{"compound": "rhombohedral BaPdAu2", "space_group": "No. 166", "method": "PET-MAD-S 1.6 (machine-learned potential)", "volume [A^3/atom]": 25}
{"compound": "monoclinic Ca2Pt2Bi", "space_group": "No. 15", "method": "r2SCAN", "Im ε_inter at ħω = 3 eV": 11, "Im ε_inter at ħω = 5 eV": 7.1}
{"compound": "rhombohedral Cs2Rb2BeAsP", "space_group": "No. 160", "system": "+2.25% biaxial strain in the (0001) plane, other dimensions held", "method": "r2SCAN", "lowest q = 0 optical phonon frequency ν_opt (minus sign if imaginary) [cm⁻¹]": 29.85}
{"compound": "tetragonal Cs2Cd2AsBi", "space_group": "No. 99", "method": "r2SCAN", "lattice parameter a [Å]": 4.874, "lattice parameter c [Å]": 8.960}